Within LDA, ordered W0.25Mo0.75P1.5Sb0.25As0.25 (Cm) (remark: doubtful: it includes the strain energy of another functional's geometry) is found to have a mixing enthalpy with respect to Cm WMo3P6As2 and Cm WMo3P6Sb2 of 2.411 meV atom⁻¹.